First-principles data

Formula; Space group; Theory; Result
ScPd9Al2; P4/mmm; DFT (r2SCAN); "Sc 3d PDOS at EF (states/eV/Sc atom) 0.36; Pd 4d PDOS at EF (states/eV/Pd atom) 0.68; Al 3p PDOS at EF (states/eV/Al atom) 0.13"
Pd6Au2Ga; P42/mnm; DFT (r2SCAN); "Pd 4d PDOS at EF (states/eV/Pd atom) 0.44; Au 5d PDOS at EF (states/eV/Au atom) 0.19; Ga 4s PDOS at EF (states/eV/Ga atom) 0.11; Ga 4p PDOS at EF (states/eV/Ga atom) 0.14"
V6IrAl; Pm-3; DFT (r2SCAN); "V 3d PDOS at EF (states/eV/V atom) 0.96; Ir 5d PDOS at EF (states/eV/Ir atom) 0.20; Al 3p PDOS at EF (states/eV/Al atom) 0.11"
Y2HfNiCu2Al3; Amm2; DFT (r2SCAN); "Y 4d PDOS at EF (states/eV/Y atom) 0.94; Hf 5d PDOS at EF (states/eV/Hf atom) 1.27; Ni 3d PDOS at EF (states/eV/Ni atom) 0.35; Cu 3d PDOS at EF (states/eV/Cu atom) 0.14; Al 3p PDOS at EF (states/eV/Al atom) 0.48"
La4Mg7Sn6; C2/m; DFT (r2SCAN); "La 5d PDOS at EF (states/eV/La atom) 0.98; La 4f PDOS at EF (states/eV/La atom) 0.084; Sn 5s PDOS at EF (states/eV/Sn atom) 0.013; Sn 5p PDOS at EF (states/eV/Sn atom) 0.20"
V2CAs; P63/mmc; DFT (r2SCAN); "V 3d PDOS at EF (states/eV/V atom) 1.03; C 2p PDOS at EF (states/eV/C atom) 0.067; As 4s PDOS at EF (states/eV/As atom) 0.019; As 4p PDOS at EF (states/eV/As atom) 0.14"
Ca2Pd4CuGa3; P-4m2; DFT (r2SCAN); "Ca 3d PDOS at EF (states/eV/Ca atom) 0.31; Pd 4d PDOS at EF (states/eV/Pd atom) 0.16; Cu 3d PDOS at EF (states/eV/Cu atom) 0.12; Ga 4s PDOS at EF (states/eV/Ga atom) 0.072; Ga 4p PDOS at EF (states/eV/Ga atom) 0.50"
Sr2Rh6As5; I4/mmm; DFT (r2SCAN); "Sr 4d PDOS at EF (states/eV/Sr atom) 0.32; Rh 4d PDOS at EF (states/eV/Rh atom) 0.48; As 4s PDOS at EF (states/eV/As atom) 0.051; As 4p PDOS at EF (states/eV/As atom) 0.31"